Calculated properties

formula; symmetry; system; functional; frequency below which heat is carried (50%) [cm-1]; frequency below which heat is carried (90%) [cm-1]
MnTiVSe4; Cm; at 300 K; r2SCAN; 54; 124